Calculated properties

MgRu4Si3 (P4/mmm)
functional: DFT (r2SCAN)
density: 8.38 g/cm³
energy above competing phases: -2 meV/atom
cohesive energy: 5.69 eV/atom
states at Fermi level: 0.41 per eV per atom